Simulation summary

[r2SCAN] HgPtPu (Cmcm): closest Pt–Hg contact distance = 2.79 Å, closest Pu–Pt contact distance = 2.92 Å
[PBEsol] LiTaPtCd (F-43m) (remark: doubtful): one-third of the trace of the high-frequency dielectric tensor = 22.40, n∞ (orientational average) = 4.733
[r2SCAN] B2Mg2Rh5Zn (P4/mbm): density of states at the Fermi level = 0.30 per eV per atom
[HSE06+SOC] Bi3S3Se (P2_1/m): Seebeck coefficient along the most conductive principal axis at room temperature without doping = -1 uV/K, Seebeck coefficient along the most conductive principal axis at 600 K without doping = -2 uV/K, Seebeck coefficient along the most conductive principal axis at 900 K without doping = -6 uV/K, Seebeck coeff. (intrinsic, 2nd most conductive direction, 300 K) = -2 uV/K, Seebeck coeff. (intrinsic, 2nd most conductive direction, 600 K) = -6 uV/K, Seebeck coeff. (intrinsic, 2nd most conductive direction, 900 K) = -10 uV/K